Fe3Si2 [R-3m], -2.25% biaxial strain in the (0001) plane by PBEsol+DMFT -> electronic heat capacity coefficient γ 50.95 mJ/(mol K²)
Y2FeC [Immm], +1% biaxial strain in the (001) plane by PBEsol+DMFT -> electronic heat capacity coefficient γ 15.416 mJ/(mol K²)
hexagonal Ti₂CAs [#194] by PBEsol+DMFT -> electronic heat capacity coefficient γ 6.360 mJ/(mol K²)
gersdorffite-Pca21 (nickel sulfarsenide) (NiAsS), (010) face, 11.2 Å film by PBEsol+DMFT -> electronic heat capacity coefficient γ 6.129 mJ/(mol K²)
tetragonal ZrPd₂Co [#123] by PBEsol+DMFT -> electronic heat capacity coefficient γ 21.648 mJ/(mol K²)
Heusler Zr₂TiAl by PBEsol+DMFT -> electronic heat capacity coefficient γ 33.372 mJ/(mol K²)
orthorhombic ordered Ba₀.₅Sr₀.₅Ru₂GeAs₀.₅P₀.₅ [#38] by PBEsol+DMFT -> electronic heat capacity coefficient γ 5.205 mJ/(mol K²)
LaMnSiN [P4/nmm], -3.6% uniaxial strain along [001], other dimensions held by PBEsol+DMFT -> electronic heat capacity coefficient γ 25.236 mJ/(mol K²)
B20 RhSn by PBEsol+DMFT -> electronic heat capacity coefficient γ 1.388 mJ/(mol K²)
cubic ordered V₃As₀.₂₅P₀.₇₅ [#202] by PBEsol+DMFT -> electronic heat capacity coefficient γ 5.128 mJ/(mol K²)
Sc3Fe2Cu [P4/mmm] by PBEsol+DMFT -> electronic heat capacity coefficient γ 19.026 mJ/(mol K²)
monoclinic Ni₃In₂Te₂ [#12], +1% biaxial strain in the (100) plane by PBEsol+DMFT -> electronic heat capacity coefficient γ 8.708 mJ/(mol K²)
monoclinic IrRh₂Co₄ [#12], (100) face, 8.5 Å film by PBEsol+DMFT -> electronic heat capacity coefficient γ 81.55 mJ/(mol K²)
cubic niobium metal (Nb) [#229], -0.75% uniaxial strain along [001] by PBEsol+DMFT -> electronic heat capacity coefficient γ 3.865 mJ/(mol K²); vs experiment: unstrained Nb (bcc, Im-3m): Sommerfeld coefficient 7.79 mJ/(mol K²)
cubic V₃W₅ [#229], -1.5% biaxial strain in the (110) plane by PBEsol+DMFT -> electronic heat capacity coefficient γ 10.064 mJ/(mol K²)
hexagonal ordered Zr₁.₅Ti₁.₅Ga [#187] by PBEsol+DMFT -> electronic heat capacity coefficient γ 9.852 mJ/(mol K²)